Calculated properties

Li<sub>2</sub>SnF<sub>6</sub> (space group P-31m, #162) was studied in r²SCAN+rVV10, where its splitting between the top two valence bands at the VBM equals 0.20 eV, its minimum energy spacing between the highest and second-highest valence bands near the band edge equals 0.00 eV, its energy separation between the CBM and the opposite-spin conduction band edge equals 0.00 eV and its energy separation between the VBM and the opposite-spin valence band edge equals 0.00 eV.
Within r²SCAN+rVV10, NaGeH(OH) (space group R-3m, #166) is found to have a splitting between the top two valence bands at the VBM of 0.00 eV, a closest approach in energy of the next band to the lowest conduction band in the vicinity of the CBM of 2.45 eV, a minimum energy spacing between the highest and second-highest valence bands near the band edge of 0.00 eV and a mean in-plane effective mass of electrons m<sub>e</sub>* of 0.07 m_e.